First-principles data

[vdW-DF-cx] tetragonal TiRu₂Al₃ [P4/mmm, #123]: volume = 14.2 A^3/atom